Computed values

r2SCAN meta-GGA run on Al2 Li3 Mn1 Nb1 O7 [Pc, #7] finished: heat of formation = -2.68 eV atom⁻¹
r2SCAN+U run on Ba2Co2ClF7 [P21/m] finished: highest lattice vibrational frequency = 512 1/cm, highest LO phonon frequency at Γ = 509 1/cm, phonon band center = 215 1/cm, Debye temperature from the mean phonon frequency = 412 K, maximum phonon gap width Δω_max = 0 1/cm, ZPVE = 39.9 meV atom⁻¹
r2SCAN+rVV10 run on Na(110)/C-ended MoC(0001) (tungsten carbide structure) interface finished: work of separation = 2.08 J m⁻², adhesion work (no more than twice the surface energy of the metal) = 0.526 J m⁻², wetting angle = 0 °, interface distance d_int = 1.80 Å
r2SCAN+rVV10 run on C6H8Br2HgN2 [P-1, #2] finished: convex hull distance ΔE_hull = 235 meV atom⁻¹, cohesive energy (E_coh) = 4.26 eV atom⁻¹, crystal density = 3.34 g cm⁻³, heat of formation with spin-orbit effects included = -0.143 eV atom⁻¹
DFT (PBEsol) run on Ga2 La1 [P6/mmm, #191], -2.4% biaxial strain in the (11-20) plane finished: unit-cell parameter a = 4.232 Å, length of lattice vector c = 4.263 Å, crystal density = 6.867 g cm⁻³, average nearest-neighbor distance = 2.699 Å, shortest Ga–neighbor distance in the first coordination shell = 2.440 Å, longest Ga–X distance (X = first-shell neighbor) = 2.479 Å [lab value: unstrained Ga2 La1 (AlB2 type, P6/mmm): a = 4.32, c = 4.416 Å]
r2SCAN+rVV10 run on Se3 Te4 Y8 Zn1 [R-3m, #166] finished: DOS(EF) (with SOC) = 0.48 per eV per atom
r2SCAN meta-GGA run on B6 Ba3 Ca5 Li1 N12 Na1 [Cm, #8] finished: crystal density = 3.54 g cm⁻³, energy relative to competing phases = 9 meV atom⁻¹, cohesive energy (E_coh) = 5.33 eV atom⁻¹
r2SCAN with the gap of HSE06, with independent particles run on Cr1 O6 Sc3 [R-3, #148] finished: film k at 248 nm = 0.01, n (film, λ = 248 nm) = 2.26